Computed values

[r2SCAN+U] Rb2Np(PO4)2 (space group No. 147): absolute local spin moment on Np including SOC = 2.50 Bohr magnetons, spin contribution to the total magnetic moment with SOC = 2.87 μB per formula unit
[sX-LDA] CsInBr3 (001) (space group No. 2), 8.7-Å-thick slab: CBM depth below vacuum = 2.91 eV
[DFT (r2SCAN)] Sr5Sn3 (space group I4/mcm): total magnetic moment per atom = 0.00 μB per atom
[r2SCAN+rVV10] Cs2PbZn2S4 (space group C2/m): mh* along b = 0.77 mₑ, mh* at 12° from [10−1] = 1.5 mₑ, mh* at 26° from [101] = 2.8 mₑ